First-principles data

compound & space group & measured & method & remark & result \\
\hline
Sr2ScTaO6 & C2/m & - & r2SCAN meta-GGA & - & electronic permittivity 4.29; ionic permittivity 30.0; refractive index 2.07; birefringence 0.014; reflectance below the gap 0.122; electronic polarisability 16.4 Å³ per formula unit \\
NbAs2(10-1) deposited on CaB2O4(101) & - & - & r²SCAN+rVV10 & - & shortest distance across 1.94 Å; interface dipole 0.83 eV \\
MoTi2SiC4 & P3m1, trigonal & - & GGA-PBEsol & - & lowest optical phonon at the zone centre (negative if imaginary) 90.10 cm⁻¹ \\
Pb4AsI5 & C2/m & - & r2SCAN meta-GGA & - & volume 40.3 Å³/atom \\
Ni4Pt7 & P-1 & - & r2SCAN meta-GGA & metallic, and in good metals electrons carry most of the heat & bulk over shear modulus 2.68; longitudinal sound speed 4.44 km/s; transverse sound speed 2.21 km/s; mean sound speed 2.48 km/s; Debye temperature 307 K; minimum lattice thermal conductivity 0.85 W/(m K) \\
Si(100)/KLaO2(10-14) interface & - & - & r²SCAN+rVV10 with HSE06 band edges & - & valence offset (film less substrate) 3.86 eV; conduction offset (film less substrate) -0.156 eV \\
rock-salt PbTe & Fm-3m & formation enthalpy -73.2 kJ/mol, or -0.379 eV/atom (B1, 298 K) & MS2 & - & energy of formation -0.36 eV/atom \\
Ni6Ga2H & Fm-3m, cubic & - & r2SCAN meta-GGA & - & mean Bader charge (Ni) -0.11 e; mean Bader charge (Ga) 0.45 e; mean Bader charge (H) -0.25 e \\